Simulation summary

Q: What does DFT (r2SCAN) give for orthorhombic CaAuIn2 (Cmcm)?
A: The volume of the conventional unit cell is 378.2 Å³ and the number of atoms in the cell is 16.

Task: estimate the DFT (r2SCAN) result for monoclinic Hf2N2O (C2/m).
Answer: volume of the conventional unit cell 351.8 Å³, number of formula units Z 6 and volume per atom 11.73 Å³

Task: estimate the DFT-PBEsol result for orthorhombic Al3P2As (Imm2).
Answer: volume of the conventional unit cell 254.6 Å³ and number of atoms in the cell 12

Task: estimate the DFT-PBEsol result for Rb2Hf2O5 (P4/mmm).
Answer: volume of the conventional unit cell (9 atoms) 145.0 Å³ and volume per atom 16.11 Å³

Q: What does rSCAN give for tetragonal Ta3Mn (P4/mmm)?
A: The volume of the conventional unit cell is 64.31 Å³ and the number of atoms in the cell is 4.

Q: What does rigid-ion Morse (force field) give for orthorhombic calcium scandate (Pnma)?
A: The volume of the conventional unit cell (28 atoms) is 331.4 Å³.

Q: What does DFT (r2SCAN) give for orthorhombic InGaAl2N4 (Pmm2)?
A: The volume of the conventional unit cell is 94.39 Å³ and the number of formula units Z is 1.

Task: estimate the r2SCAN+rVV10 result for CuAl2Sn2P5 (P3m1).
Answer: volume of the conventional unit cell (Z = 1) 212.1 Å³ and volume per atom 21.21 Å³

Q: What does DFT (LDA) give for hexagonal Ti4PdInC2 (P-6m2)?
A: The volume of the conventional unit cell (Z = 1) is 106.9 Å³ and the volume per atom is 13.36 Å³.

Q: What does optB88-vdW give for orthorhombic TaIrSi (Pnma)?
A: The volume of the conventional unit cell is 181.3 Å³ and the number of formula units Z is 4.

Q: What does DFT (LDA) give for In2TeSe (P-3m1)?
A: The volume of the conventional unit cell is 247.3 Å³ and the number of formula units Z is 2.

Task: estimate the DFT (r2SCAN) result for rhombohedral BaLaMgRuO6 (R3).
Answer: volume of the conventional unit cell (hexagonal axes, Z = 3) 380.1 Å³

Task: estimate the rVV10 result for α-N (Pa-3) (remark: doubtful: two programs disagree under rVV10).
Answer: volume of the conventional unit cell (8 atoms) 162.1 Å³

Task: estimate the DFT-PBEsol result for trigonal In3PAsSb (P3m1).
Answer: volume of the conventional unit cell 175.9 Å³ and number of atoms in the cell 6

Task: estimate the rVV10 result for hexagonal ZnPbSn4N2 (P-6m2).
Answer: volume of the conventional unit cell (Z = 1) 174.7 Å³

Task: estimate the DFT (r2SCAN) result for orthorhombic Cs6Rb3Al3H4F14 (Immm).
Answer: volume of the conventional unit cell (Z = 2) 1103 Å³

Task: estimate the GFN1-xTB (tight binding) result for monoclinic ordered Sn0.5Ge0.5Bi2Te4 (C2/m) (remark: doubtful: it relaxed to a cell whose proportions differ from the given one's by over 8%).
Answer: volume of the conventional unit cell 777.7 Å³, number of atoms in the cell 28 and volume per atom 27.77 Å³

Task: estimate the DFT-PBEsol result for tetragonal Sc2CrN3 (I4/mmm) (remark: not the ground state).
Answer: volume of the conventional unit cell (12 atoms) 123.1 Å³

Task: estimate the PET-OMat-S (machine-learned potential) result for tetragonal LiScS2 (I4_1/amd).
Answer: volume of the conventional unit cell 286.3 Å³ and number of atoms in the cell 16

Q: What does DFT-PBEsol give for half-Heusler ZrIrAs?
A: The volume of the conventional unit cell (12 atoms) is 226.0 Å³.

Q: What does DFT (r2SCAN) give for K4FeTe3 (Pnma)?
A: The volume of the conventional unit cell is 1301 Å³ and the number of atoms in the cell is 32.

Q: What does revPBE+D3 give for Bi12GeO20 (I23)?
A: The volume of the conventional unit cell (66 atoms) is 1047 Å³.

Q: What does DFT (r2SCAN) give for monoclinic Ga4Al3InAs6Sb2 (Cm)?
A: The volume of the conventional unit cell is 800.7 Å³ and the number of formula units Z is 2.

Q: What does DFT (r2SCAN) give for monoclinic W2RuSi3 (P2_1)?
A: The volume of the conventional unit cell is 837.6 Å³ and the number of atoms in the cell is 60.

Q: What does DFT (r2SCAN) give for AlSi38BC38N2 (Pm)?
A: The volume of the conventional unit cell (Z = 1) is 817.6 Å³.

Task: estimate the r2SCAN+rVV10 result for TiZrSnS6 (R3).
Answer: volume of the conventional unit cell (hexagonal axes, Z = 3) 591.6 Å³

Q: What does SevenNet-l3i5 (machine-learned potential) give for tetragonal Y3Ru2Au (P4/mmm)?
A: The volume of the conventional unit cell is 127.5 Å³, the number of atoms in the cell is 6 and the volume per atom is 21.25 Å³.

Task: estimate the DFT-PBEsol result for monoclinic Sc3YAl2N6 (Cm).
Answer: volume of the conventional unit cell (Z = 2) 311.5 Å³

Q: What does hybrid DFT (HSE06) give for Ba4BiInO8 (Cmmm)?
A: The volume of the conventional unit cell (Z = 2) is 479.6 Å³.

Task: estimate the DFT (r2SCAN) result for orthorhombic CaMgMn2O4 (Pmn2_1).
Answer: volume of the conventional unit cell 217.3 Å³ and number of formula units Z 2

Task: estimate the DFT (r2SCAN) result for Nd5Ru19P12 (P-62m).
Answer: volume of the conventional unit cell (36 atoms) 546.1 Å³ and volume per atom 15.17 Å³

Task: estimate the PBE+D3(BJ) result for tetragonal barium tetrafluorostannate (P4/nmm).
Answer: volume of the conventional unit cell 210.8 Å³, number of formula units Z 2 and volume per atom 17.56 Å³